Computed values

| Compound | Functional | Remark | Electronic permittivity of the film's bulk crystal along the normal |
|---|---|---|---|
| Pn-3m SiC2N4(111) (distorted by relaxation)/P4/mmm TiAl(101) stack | r2SCAN+rVV10 | this method missed its lab check | 2.49 |